When Ag2S2O5 [C2] is calculated with r2SCAN+rVV10, the volume of the unit cell (36 atoms) is 515.2 Å³.
When K₂MnCl₅ [No. 107] is calculated with r2SCAN+U, the volume of the unit cell is 464.6 Å³ and the number of formula units Z is 2.
When BeZn3S4 [I-42m] is calculated with r2SCAN, the cell volume is 290.3 Å³ and the number of formula units Z is 2.
When Pa4Co4InSn3 [P-43m] is calculated with r2SCAN, the cell volume V (12 atoms) is 254.9 Å³ and the volume per atom is 21.24 Å³.
When MnPt₇Sb₂ [No. 139] is calculated with r2SCAN, the volume of the unit cell is 352.0 Å³, the number of atoms in the cell is 20 and the volume per atom is 17.60 Å³.
When Mg₃SeO₆ [No. 148] is calculated with PBEsol, the cell volume (hexagonal axes) is 615.5 Å³ and the number of formula units Z is 6.
We ran r2SCAN on PrOsGe [No. 129] and found that its unit cell volume is 130.0 Å³ and its number of formula units Z is 2.
We ran PET-OMat-S+D3(BJ) (machine-learned potential) on In3Ga5Te3Se5 [P3m1] and found that its unit cell volume is 451.7 Å³ and its number of formula units Z is 1.
When Pd₄MgAl₃ [No. 229] is calculated with EAM (force field), the volume of the conventional unit cell is 265.6 Å³, the number of atoms in the cell is 16 and the volume per atom is 16.60 Å³.
We ran AM05 on L11-ordered AuCu and found that its unit cell volume (hexagonal axes, 6 atoms) is 86.59 Å³.
When SrCaPt₂O₆ [No. 12] is calculated with r2SCAN, the unit cell volume is 477.7 Å³ and the number of formula units Z is 4.
When Cd2SiGeAs4 [I-4] is calculated with PBE, the conventional cell volume is 412.3 Å³ and the number of formula units Z is 2.
When CuAu-ordered GaAlAs2 [P-4m2] is calculated with r2SCAN, the volume of the unit cell is 91.33 Å³ and the number of formula units Z is 1.
We ran PET-OMAD-S (machine-learned potential) on BaMoS₄ [No. 88] and found that its volume of the unit cell is 649.5 Å³, its number of atoms in the cell is 24 and its volume per atom is 27.06 Å³.
We ran r2SCAN on MgIr₃Al₂ [No. 123] and found that its conventional cell volume (Z = 1) is 82.74 Å³.
We ran r2SCAN on BaSb2O4 [C2/c] and found that its conventional cell volume (Z = 4) is 496.7 Å³.